Compound, Symmetry, Theory, Remark, Result
Nb3Ru2Ir, Cmmm, r²SCAN, -, worst-axis ρ0λ 7.47 ×10⁻¹⁶ Ω m²
Na3SmBr6, R-3, HSE, 4f levels left out, computed band gap 5.58 eV
Zr4CoSn, P4/mcc, r²SCAN, -, unsigned quadrupole coupling constant (QCC) of Co 7.66 MHz; position of the highest-frequency peak in the cobalt NQR spectrum 1.64 MHz; Sn-site Vzz 17.9 ×10²¹ V/m²; η of the EFG at Sn 0.00
AlInO₃, No. 194, r²SCAN+rVV10, -, magnetic moment 0.00 μB/atom
BeCd₃S₃Te, No. 156, GGA-PBEsol, -, formation enthalpy -0.52 eV per atom
Ag₃Li₃P₂S₈, No. 1, r²SCAN, -, electron effective mass m* 0.72 m0
Ca₆N₂Si₅, No. 59, r²SCAN, -, avg. Bader vol. (Ca) 14.4 Å³; avg. Bader vol. (Si) 29.4 Å³; avg. Bader vol. (N) 20.0 Å³
AuBa₄Cu₃, No. 25, r²SCAN, -, reflectivity (450 nm) 41 %; reflectivity (550 nm) 53 %; reflectivity (633 nm) 56 %; reflectivity (650 nm) 57 %